Within r²SCAN+rVV10, La₃SnS₆ in Cmc2₁ is found to have a net moment per formula unit of 0.00 μB.

Within r²SCAN, As₂P₂S₄ in P2₁/c is found to have a net moment per formula unit of 0.00 μB.

KAlH₄ in Ama2 was studied in r²SCAN, where its magnetic moment per formula unit equals 0.00 μB.

Within r²SCAN+U, Mn₂V₃Sb(PO₄)₆ in P1 is found to have a net magnetic moment of 2.00 μB/formula unit.

Within HSE, Ba2RhNi in R3m is found to have a magnetic moment of 0.49 μB/formula unit.

TlPu₃Br₈ in R3̄m was studied in r²SCAN+rVV10, where its net moment per formula unit equals 17.00 μB.

Within GGA-PBEsol, MnGe4Se5 in Immm (remark: another spin order may be lower) is found to have a net magnetic moment of 5.00 μB per formula unit.

Sn3(SO4)2(SeO4)4 in P-3 was studied in r²SCAN+rVV10, where its net magnetic moment equals 0.00 μB per formula unit.

RbCoVCl6 in C2 was studied in r²SCAN+U+rVV10, where its net moment equals 1.00 μB/formula unit.

A15 Cr₃Si was studied in r²SCAN, where its total magnetic moment per formula unit equals 0.00 μB.

Nb₃AsTe₃ in P6₃/m was studied in r²SCAN, where its magnetic moment equals 0.00 μB per formula unit.

Within r²SCAN+rVV10, NdZrAs in P4/nmm (remark: 4f moments left out) is found to have a net magnetic moment of 0.52 μB per formula unit.

Within r²SCAN+rVV10, K₃YPu₂S₆ in C2/m is found to have a magnetic moment of 0.00 μB/formula unit.

CoNiHg₂ in P4/mmm was studied in TM (remark: not the ground state), where its total magnetic moment equals 1.57 μB per formula unit.

BaAg₂SiSe₄ in Ama2 was studied in r²SCAN+rVV10, where its net magnetic moment equals 0.00 μB per formula unit.

CoCd₂TeO₆ in Fm3̄m was studied in GGA-PBEsol (remark: another spin order may be lower), where its total spin moment equals 3.22 μB per formula unit.

Within r²SCAN+rVV10, Sc₅Ti₃N₈ in R3̄m is found to have a net moment of 0.00 μB/formula unit.

β-PaH3 in Pm-3n was studied in r²SCAN, where its net magnetic moment equals 1.63 μB per formula unit.

ScFe₂Sn₂ in Pbcm was studied in GGA-PBE, where its total magnetic moment equals 0.00 μB/formula unit.

Within r²SCAN+U, Mn2V3O8 in Pca21 is found to have a net moment per formula unit of 13.0 μB.

Within r²SCAN, Mn3FeCo4 in P4/mmm is found to have a total magnetic moment per formula unit of 17.1 μB.

La₃Mg₂Be₄P₃N₁₂ in C2 was studied in HSE, where its magnetic moment equals 0.00 μB/formula unit.

AgV₂F₁₂ in P1̄ was studied in r²SCAN+rVV10, where its total magnetic moment per formula unit equals 1.00 μB.

Within r²SCAN+U, Rb₅Fe₄O₉ in C2 is found to have a net moment per formula unit of 0.00 μB.